Simulation summary

Crystal & Symmetry & Functional & Remark & Result \\
\hline
MgRuPb2O6 & C2/m & GGA-PBEsol & another spin order may be lower & total magnetic moment per formula unit 1.34 μB \\
orthorhombic K2InMoF6 & Pmmn & r2SCAN+U+rVV10 & - & net magnetic moment 3.0 μB per formula unit \\
monoclinic Zn2MnWO6 & P21/c & PBEsol+U & other calculations of this phase find no net moment & magnetic moment 5.0 μB/formula unit \\
KTlPb & P63/mmc & HSE & - & net moment 0.00 μB/formula unit \\
rhombohedral MnGeF6 & R-3 & r2SCAN+rVV10 & - & total spin moment 0.00 μB per formula unit \\
demicheleite-(Br) (BiSBr) & Pnma & r2SCAN+rVV10 & - & total spin moment per formula unit 0.00 μB \\
MgTiV2N4 & P-3m1 & r²SCAN & - & total magnetic moment per formula unit 0.00 μB \\
monoclinic RhPBr2 & C2/m & HSE06+D3 & - & net moment 0.00 μB per formula unit \\
monoclinic Cs3Sc6S10 & Pm & r2SCAN+rVV10 & - & total spin moment 0.00 μB/formula unit \\
tetragonal LiTlTe & P4/nmm & HSE06+D3 & - & magnetic moment 0.00 μB/formula unit \\
skutterudite CoAs3 & - & r2SCAN+rVV10 & - & net magnetic moment 0.00 μB per formula unit \\
cubic Mg3FeO4 & Pm-3m & PBEsol+SOC & not the ground state & total spin moment 0.00 μB per formula unit \\
monoclinic Ti2Si2O7 & P21/c & r2SCAN+U & - & magnetic moment 0.00 μB/formula unit \\
BaCeMnN4 & P21/m & r²SCAN & - & magnetic moment 1.00 μB/formula unit \\
LaMn4Sn2 & Cmmm & r²SCAN & - & net magnetic moment per formula unit 0.00 μB \\
orthorhombic InTe3 & Cmcm & r2SCAN+rVV10 & - & total spin moment 0.00 μB/formula unit \\
monoclinic MnHgCl2 & C2/m & PBEsol+U & - & net moment per formula unit 0.00 μB \\
Er2ScInO & P4/mmm & r²SCAN & another spin order may be lower & total spin moment per formula unit 5.12 μB \\
orthorhombic Cs2AlTi2BO8 & Pna21 & r²SCAN & - & total magnetic moment per formula unit 0.00 μB \\
hexagonal Hf3Ta2Si3B & P63/mcm & r²SCAN & - & net moment per formula unit 0.00 μB \\
tetragonal Na2TcPb & P4/mmm & r²SCAN & the magnetic order is undecided & net moment per formula unit 0.03 μB \\
rhombohedral KHgF3 & R3c & r²SCAN & - & total magnetic moment 0.00 μB per formula unit \\
monoclinic Cs4RhO5 & P21/m & r²SCAN & - & total spin moment per formula unit 1.0 μB \\
tetragonal YThP2 & I41/amd & GGA-PBEsol & - & net magnetic moment per formula unit 0.00 μB \\
orthorhombic KIrGe & Cmcm & r²SCAN & - & total spin moment per formula unit 0.00 μB \\
LaCeH2Se2 & P-6m2 & r²SCAN & - & magnetic moment per formula unit 0.00 μB \\
orthorhombic Cs2Te & Pnma & r2SCAN+rVV10 & - & total spin moment 0.00 μB/formula unit \\
hexagonal Tl3AsO4 & P63mc & GGA-PBE & - & total spin moment per formula unit 0.00 μB \\
cubic Mn2GaS4 & Fd-3m & GGA-PBEsol & not the ground state & net magnetic moment 7.73 μB/formula unit \\
monoclinic LiNbN2 & Pc & r2SCAN+rVV10 & - & net moment 0.00 μB per formula unit \\
Sr2TiRuO6 & I4/m & GGA-PBEsol & - & total spin moment 0.03 μB/formula unit \\
Fe3Co & P4/nmm & r²SCAN & - & magnetic moment per formula unit 9.9 μB \\